Calculated properties

Crystal & Symmetry & Functional & Remark & Bulk over shear modulus & Longitudinal sound speed [km/s] & Transverse sound speed [km/s] & Mean sound speed [km/s] & Debye temperature [K] & Minimum lattice thermal conductivity [W/(m K)] \\
\hline
HfTaCr & Imma, No. 74 & DFT-r2SCAN & metallic, and in good metals electrons carry most of the heat & 2.59 & 3.90 & 1.97 & 2.21 & 251 & 0.64 \\
Ca$_{6}$Ag$_{2}$N & P2$_{1}$/c, No. 14 & DFT-r2SCAN & metallic, and in good metals electrons carry most of the heat & 2.22 & 4.03 & 2.14 & 2.39 & 234 & 0.50 \\